Computed values

PBEsol gives CaMg3Se4 (Pm-3m) a unit cell volume (Z = 1) of 173.4 Å³. RPBE predicts that PbSb2O6-type O6Sb2Sr (No. 162) has a cell volume (9 atoms) of 142.7 Å³. HSE06 gives intermetallic Nb3CuAu2Zn6 (No. 65) a cell volume (Z = 2) of 372.6 Å³ and a volume per atom of 15.53 Å³. r2SCAN+rVV10 gives the strontium magnesium selenide SrMgSe2 (No. 123) a volume of the unit cell of 104.4 Å³ and a number of atoms in the cell of 4. HSE06 gives the cesium lutetium telluride CsLuTe2 (No. 166) a unit-cell volume (hexagonal axes) of 462.0 Å³ and a number of formula units Z of 3. PBEsol gives the palladium tin telluride PdSnTe (No. 216) a unit cell volume (12 atoms) of 285.8 Å³. r2SCAN predicts that CaH2O2-II has a volume of the conventional unit cell of 189.6 Å³, a number of formula units Z of 4 and a volume per atom of 9.480 Å³. PBE gives NaBiTi2O6 (R3) a volume of the conventional unit cell (hexagonal axes, Z = 3) of 364.2 Å³. r2SCAN gives BeCoO3 (R3m) a unit-cell volume (hexagonal axes, Z = 3) of 131.7 Å³. r2SCAN gives intermetallic Au5Al (No. 123) a volume of the unit cell of 102.3 Å³ and a number of atoms in the cell of 6. HSE12 gives Ni2PbO4 (Fd-3m) a volume of the conventional unit cell of 648.8 Å³, a number of atoms in the cell of 56 and a volume per atom of 11.59 Å³. MACE-MPA-0 (machine-learned potential) gives Ta2Nb4C3N3 (P3m1) a unit-cell volume (Z = 1) of 133.1 Å³. r2SCAN+D3(BJ) gives the gallium indium sulfide Ga3In2S2 (No. 166) a cell volume V (hexagonal axes, 21 atoms) of 421.8 Å³. PBE predicts that the tungsten silicide WSi2 (No. 225) has a unit cell volume of 204.3 Å³, a number of atoms in the cell of 12 and a volume per atom of 17.03 Å³. r2SCAN gives intermetallic SrZnIn3 (No. 42) a volume of the conventional unit cell (20 atoms) of 518.6 Å³. optB86b-vdW predicts that the strontium bismuth oxide Sr2Bi2O5 (No. 62) has a unit cell volume of 677.5 Å³ and a number of atoms in the cell of 36. PBEsol predicts that intermetallic FeCu3 (No. 123) has a volume of the unit cell of 45.86 Å³ and a number of atoms in the cell of 4. PW91 predicts that hcp Sc has a volume of the conventional unit cell of 48.80 Å³ and a number of atoms in the cell of 2. PBE+U gives the copper chromium manganese oxide Cu3Cr2MnO6 (No. 12) a volume of the unit cell of 281.0 Å³ and a number of formula units Z of 2. r2SCAN gives BI2InO3Zn2 (No. 146) a cell volume V (hexagonal axes) of 684.7 Å³, a number of formula units Z of 3 and a volume per atom of 25.36 Å³. r2SCAN predicts that Ge2SiSn (No. 122) has a cell volume V of 394.4 Å³, a number of formula units Z of 4 and a volume per atom of 24.65 Å³. SCAN predicts that the cesium oxide Cs2O (No. 58) has a cell volume of 195.6 Å³, a number of formula units Z of 2 and a volume per atom of 32.60 Å³. rVV10 gives AsSCl (P3m1) a unit cell volume (Z = 1) of 69.16 Å³. r2SCAN predicts that Bi2Br4HgSe2 (No. 12) has a unit cell volume (18 atoms) of 548.8 Å³ and a volume per atom of 30.49 Å³.